When BiSbSeBr [R3̄m, #166] (temperature: 300) is calculated with HSE06+D3 (remark: without scattering by electrons, k-mesh untested), the phonon thermal conductivity in the direction of highest conductivity at 300 K from HSE06 Boltzmann transport calculations is 3.44 W/m·K, the mean phonon thermal conductivity κph at 300 K for isotopically pure material (Boltzmann transport, HSE06) is 2.54 W/m·K, the κL along a at 300 K (HSE06, BTE) is 3.44 W/m·K, the lattice thermal conductivity κb at 300 K from HSE06 BTE calculations is 3.44 W/m·K and the lattice thermal conductivity along the c axis at 300 K (BTE, HSE06) is 0.66 W/m·K.
We ran r2SCAN + SOC on CaLaBiTe [R3m, #160] and found that its ΔSO is 1.50 eV, its valence-band spin splitting is 0.00 meV, its SOC-induced conduction-band spin splitting is 20 meV and its k-linear conduction-band spin-splitting coefficient is 0.55 eV Å.
We ran r2SCAN+rVV10 on LiGaBr₃ [P2₁/m, #11] and found that its single-axis rms displacement u_rms (Li, 298 K) is 0.216 Å, its single-axis rms displacement u_rms (Ga, 298 K) is 0.134 Å and its single-axis rms displacement u_rms (Br, 298 K) is 0.152 Å.
When Pd₆AuGa₂ [Fmmm, #69] is calculated with r²SCAN, the worst-axis resistivity scaling figure of merit ρ0 × λ is 12.5 ×10⁻¹⁶ Ω m².